DFT results

Task: estimate the r2SCAN result for the antiperovskite Ni3InN(100) surface (remark: on the NiIn side of (100), next to In and Ni).
Answer: barrier to splitting adsorbed N2 in r2SCAN 4.19 eV, barrier to splitting gaseous N2 in r2SCAN 3.67 eV, energy of N2's fragments side by side in r2SCAN 2.71 eV and transition-state energy for splitting N2 in r2SCAN 3.669 eV

Q: What does r2SCAN give for Hf7AlN2 in #225 (in the unit cell of Ti7AlN2)?
A: The mean distance to the nearest neighbour is 2.240 Å and the mean distance from the Hf site to its first shell of neighbours is 2.497 Å.

Task: estimate the r2SCAN result for NdIrSi3 in I4mm (remark: 4f levels left out).
Answer: calculated band gap 0.00 eV

Q: What does r2SCAN give for In2Rh3O8 in #12?
A: The plasma frequency is 0.74 eV, the rms Fermi velocity is 0.87 ×10⁵ m/s, the resistivity times mean free path is 85.6 ×10⁻¹⁶ Ω m², the lowest plasma frequency is 0.59 eV, the highest plasma frequency is 0.93 eV and the resistivity times mean free path along best axis is 54.3 ×10⁻¹⁶ Ω m².